[PBEsol+DMFT] tetragonal CaCuRuSi2 (space group I-4m2): electronic heat capacity coefficient = 6.625 mJ/(mol K²)
[PBEsol+DMFT] tetragonal CuLaNiSi2 (space group P4/nmm): electronic heat capacity coefficient = 4.520 mJ/(mol K²)